Calculated properties

Formula & Symmetry & Case & Theory & Remark & Result & experimental value \\
\hline
PbO2 & I4/m, no. 87 & - & DFT-r2SCAN & - & r2SCAN gap without SOC 0.70 eV & PbO2 (β, P42/mnm): optical gap = 1.7 eV \\
LiCN & Pnma, no. 62 & applied [001]–[010] shear of +1.2% & HSE06+BSE & - & electron–hole binding energy of the lowest direct excitonic state 3.440 eV; excitation energy of the lowest-lying bright excitonic state 3.962 eV; 589 nm refractive index with excitonic contributions included 1.516 & - \\
LaAu2Sn3 & C2/m, no. 12 & - & DFT-r2SCAN & - & average Bader volume per La atom 22.8 Å³; average Bader volume per Au atom 26.7 Å³; average Bader volume per Sn atom 25.2 Å³ & - \\
PrTeCl & P4/nmm, no. 129 & - & DFT-HSE06 & 4f levels left out & theoretical smallest direct band-gap energy Eg,dir 1.01 eV; theoretical SOC-corrected band gap 0.71 eV; theoretical minimum vertical band gap in the presence of SOC 0.71 eV & - \\
LaAuZn2Ge & Imm2, no. 44 & - & DFT-r2SCAN & - & lanthanum 5d density of states at the Fermi energy per eV per lanthanum atom 0.67; lanthanum 4f density of states at the Fermi energy per eV per lanthanum atom 0.086; gold 5d density of states at the Fermi energy per eV per gold atom 0.065; zinc 3d density of states at the Fermi energy per eV per zinc atom 0.009; germanium 4s density of states at the Fermi energy per eV per germanium atom 0.030; germanium 4p density of states at the Fermi energy per eV per germanium atom 0.24 & - \\
CaRh2 & P6_3/mmc, no. 194 & - & DFT-r2SCAN & - & atomic volume 17.6 Å3/atom & - \\
Sr3BCNCl2 & Pnma, no. 62 & - & r2SCAN shifted to the HSE06 gap & - & theoretical absorption onset relative to the band gap 0.18 eV; direct optical absorption onset E_onset at 10 μm⁻¹ 3.51 eV; linear absorption coefficient (direct transitions, 589 nm) 0.00 per μm; ideal PCE at 0.5 μm absorber thickness (direct transitions only) 5.6 % & - \\
Rh2ZrSn & I4/mmm & - & DFT-r2SCAN & - & atomic volume 16.9 Å3/atom & - \\
germanium tellurium oxide glass (Ge0.44Te0.56O2) & - & - & DFT-r2SCAN & a learned potential made the glass & static relative permittivity 14.841 & - \\
melilite-type Sr2ZnSi2O7 & - & vacancy on the Sr sublattice & r2SCAN with HSE06 band edges & further charges may be stable & (2-/-) level relative to the valence band maximum 1.96 eV; (2-/-) level's depth below the conduction band minimum 3.85 eV & - \\
half-Heusler DyNiBi & - & holes & DFT-HSE06 & - & Seebeck coefficient at 300 K and a carrier concentration of 1e+18 cm⁻³ 424 μV K⁻¹; Seebeck coefficient at 300 K and a carrier concentration of 1e+19 cm⁻³ 235 μV K⁻¹; Seebeck coefficient at 300 K and a carrier concentration of 1e+20 cm⁻³ 81 μV K⁻¹; Seebeck coefficient at 300 K and a carrier concentration of 1e+21 cm⁻³ 21 μV K⁻¹ & - \\
Na3Mn2PuS6 & C2/m, no. 12 & - & DFT-r2SCAN & - & manganese 3d density of states at the Fermi energy per eV per manganese atom 0.36; plutonium 6d density of states at the Fermi energy per eV per plutonium atom 0.042; plutonium 5f density of states at the Fermi energy per eV per plutonium atom 0.33; sulfur 3p density of states at the Fermi energy per eV per sulfur atom 0.28 & - \\
Y6C2OS3 & C2/m, no. 12 & - & DFT-r2SCAN & - & bulk modulus B 114 GPa & - \\
Ga2Te5 & C2/m & - & an optimally tuned hybrid (PBE-based) & - & tuned short-range Fock exchange fraction α 22.1 %; WF spread Ω for the orbital used to tune the hybrid 4.05 Å² & - \\
Co2Pt & C2/m, no. 12 & (100) surface plane, film thickness 15.4 Å & DFT-PBEsol & - & surface energy 2.60 J m-2 & - \\
Gd2ThMg & P4/mmm & - & DFT-r2SCAN & - & theoretical SOC-corrected band gap 0.00 eV & - \\
Cu2IrO5 & C2/c & (100) surface, ending in O over Cu & DFT-r2SCAN & - & E_vac − EF 6.06 eV & - \\
C15H16N4O & P-1 & - & DFT-HSE06 & - & theoretical smallest direct band-gap energy Eg,dir 4.06 eV; theoretical SOC-corrected band gap 4.06 eV & - \\
SrCaMgF6 & P-31c, no. 163 & - & DFT-r2SCAN & - & static εr 7.9 & - \\
YMo2N5 & C2/c, no. 15 & - & DFT-r2SCAN & - & mass per unit volume 6.74 g cm⁻³; energy relative to competing phases -62 meV/atom; cohesive energy Ec 5.84 eV per atom & - \\
YAsO3 & P2_1/c, no. 14 & - & r2SCAN+rVV10 & - & atomic volume 14.9 Å3/atom & - \\
Mg6SnO8 & Fm-3m, no. 225 & Li substitutional on Mg & r2SCAN with HSE06 band edges & further charges may be stable; The perfect crystal gains by a distortion that a defect or a carrier set off in another calculation, so it is probably unstable at 0 K, and these numbers are for the undistorted form & number of unpaired electrons (q = 0) 1; number of unpaired electrons (q = -1) 0.00 & - \\
Zr4Ru & I4/m & - & DFT-r2SCAN & - & 11 component of the elastic stiffness tensor in Voigt notation 172 GPa; 12 component of the elastic stiffness tensor in Voigt notation 87.0 GPa; 13 component of the elastic stiffness tensor in Voigt notation 74.7 GPa; 33 component of the elastic stiffness tensor in Voigt notation 206 GPa; 44 component of the elastic stiffness tensor in Voigt notation 48.1 GPa; 66 component of the elastic stiffness tensor in Voigt notation 50.0 GPa & - \\
WCo2 & I4/mmm, no. 139 & - & DFT-r2SCAN & - & maximum local moment m_max 1.35 Bohr magnetons; magnetization 0.00 T; magnitude of the spin polarisation P at the Fermi energy 0.00 %; energy of the lowest non-ferromagnetic order relative to the ferromagnetic state -53 meV per magnetic atom & - \\
MnCoSn & Cmcm, no. 63 & (011) surface plane & DFT-r2SCAN & - & E_vac − EF 4.24 eV & - \\
Cu3ZnBeO5 & Cm & - & r2SCAN+U & - & bulk modulus B 148 GPa & - \\
Li5GaO4 & Pmmn & - & r2SCAN shifted to the HSE06 gap & - & direct optical absorption onset E_onset at 1 μm⁻¹ 5.81 eV; theoretical absorption onset relative to the band gap 0.04 eV; direct optical absorption onset E_onset at 10 μm⁻¹ 6.22 eV; linear absorption coefficient (direct transitions, 589 nm) 0.00 per μm; ideal PCE at 0.5 μm absorber thickness (direct transitions only) 0.0 % & - \\
BaMgCuAs2 & I-4m2, no. 119 & (100) surface plane, film thickness 6.3 Å & WC & doubtful: it includes the strain energy of another functional's geometry & surface energy 0.97 J m-2 & - \\
AuAg6Zn2 & C2/m, no. 12 & - & DFT (LDA) & doubtful: it includes the strain energy of another functional's geometry & heat of formation -0.04 eV per atom & - \\
Ac2CdTcO6 & C2/m & - & r2SCAN shifted to the HSE06 gap & - & direct optical absorption onset E_onset at 1 μm⁻¹ 3.46 eV; theoretical absorption onset relative to the band gap 0.12 eV; direct optical absorption onset E_onset at 10 μm⁻¹ 3.69 eV; linear absorption coefficient (direct transitions, 589 nm) 0.00 per μm; ideal PCE at 0.5 μm absorber thickness (direct transitions only) 1.4 % & - \\
ScRh2Sn & I4/mmm, no. 139 & - & DFT-r2SCAN & - & imaginary dielectric function ε2 (interband only) at 0.5 eV 13; imaginary dielectric function ε2 (interband only) at 0.75 eV 12; imaginary dielectric function ε2 (interband only) at 1 eV 14; imaginary dielectric function ε2 (interband only) at 1.25 eV 16; imaginary dielectric function ε2 (interband only) at 1.5 eV 17; imaginary dielectric function ε2 (interband only) at 2 eV 16 & - \\
Ti2AuO & Cmcm, no. 63 & - & DFT-r2SCAN & - & 3d orbital population per Ti atom (occupied states) 2.8; DOS-weighted average of E − EF over occupied Ti 3d states -2.31 eV; 5d orbital population per Au atom (occupied states) 9.5; DOS-weighted average of E − EF over occupied Au 5d states -5.24 eV; 2p orbital population per O atom (occupied states) 4.9; DOS-weighted average of E − EF over occupied O 2p states -7.74 eV & - \\